When tetragonal Ga2SbP [P-4m2] is calculated with HSEsol, the total magnetic moment per formula unit is 0.00 μB.

When tetragonal Rb2CuAuCl6 [I4/mmm] is calculated with HSEsol, the total spin moment is 0.00 μB per formula unit.

We ran r2SCAN+rVV10 on monoclinic VOSe [C2/m] (remark: the magnetic order is undecided) and found that its magnetic moment per formula unit is 1.09 μB.

We ran r2SCAN on rhombohedral Lu2HfO4S [R-3m] and found that its net moment m per formula unit is 0.00 μB.

We ran LDA on L10 IrMn and found that its magnetic moment is 0.00 μB/formula unit.

When Ba4ZrN4 [P-1] is calculated with HSE06, the magnetic moment per formula unit is 0.00 μB.

When TaO2(ClO2) [P21] is calculated with PBE, the net magnetic moment is 0.00 μB per formula unit.

When tetragonal NbMn3Ni12 [P4/mmm] is calculated with r2SCAN (remark: the magnetic order is undecided), the total spin moment is 0.00 μB per formula unit.

We ran PBEsol on tetragonal MnPdNi2 [I-4m2] (remark: not the ground state) and found that its magnetic moment is 4.78 μB/formula unit.

We ran r2SCAN+rVV10 on monoclinic NaCuMnTe3 [P2_1/m] and found that its net moment is 3.29 μB/formula unit.

When GeSe [Cmc21] is calculated with r2SCAN+D4, the total spin moment per formula unit is 0.00 μB.

When MgCuO2 [Pmn21] is calculated with PBEsol (remark: another spin order may be lower), the net moment per formula unit is 0.78 μB.

When Ni3Pt3GeSi2 [P-62m] is calculated with r2SCAN, the total spin moment per formula unit is 0.00 μB.

When orthorhombic V3BC [Cmcm] is calculated with r2SCAN, the net magnetic moment is 0.1 μB per formula unit.

We ran r2SCAN+rVV10 on monoclinic KUSe2Cl [P2_1/m] and found that its magnetic moment per formula unit is 2.0 μB.

We ran HSE06 on TlBa2NbO6 [P4mm] and found that its magnetic moment is 0.00 μB/formula unit.